r2SCAN+rVV10 gives Cs2SrBr3Cl (Immm) a volume of the conventional unit cell (14 atoms) of 591.4 Å³ and a volume per atom of 42.24 Å³.
MACE-MPA-0 (machine-learned potential) predicts that B2 V1 (R-3m) has a cell volume V (hexagonal axes) of 150.8 Å³ and a number of atoms in the cell of 18.